SrAg2SiSe2S2 (C2), electrons by HSE06 + spin-orbit coupling -> maximum PF/τ at 600 K with a Seebeck coefficient of at least 100 μV/K in magnitude 5.9 ×10¹⁰ W/(m K² s), maximum PF/τ at 900 K with a Seebeck coefficient of at least 100 μV/K in magnitude 12 ×10¹⁰ W/(m K² s)
Au1 Cd1 Rb1 S2 (Pcca), hole-type charge carriers by r2SCAN + spin-orbit coupling -> peak relaxation-time-normalized power factor at 300 K 4.5 ×10¹⁰ W/(m K² s), peak relaxation-time-normalized power factor at 600 K 12 ×10¹⁰ W/(m K² s), peak relaxation-time-normalized power factor at 900 K 21 ×10¹⁰ W/(m K² s)